{"compound": "NiMoWAl", "space_group": "F-43m", "method": "EAM (force field)", "wavenumber of the lowest-lying optical phonon at the Brillouin zone centre (negative if imaginary) [cm⁻¹]": 170.4}
{"compound": "MoTiGe2", "space_group": "P4mm", "method": "PET-MAD-S 1.6 (machine-learned potential)", "wavenumber of the lowest-lying optical phonon at the Brillouin zone centre (negative if imaginary) [cm⁻¹]": 131.1}
{"compound": "MgCdHgS3", "space_group": "P3m1", "method": "PET-OMAD-S (machine-learned potential)", "wavenumber of the lowest-lying optical phonon at the Brillouin zone centre (negative if imaginary) [cm⁻¹]": 27.97}
{"compound": "AlTiN2", "space_group": "P4/mmm", "method": "LDA", "wavenumber of the lowest-lying optical phonon at the Brillouin zone centre (negative if imaginary) [cm⁻¹]": 288.7}